Simulation summary

* hexagonal GaSiY (P6̄m2, hexagonal): r²SCAN magnetic moment 0.00 μB/formula unit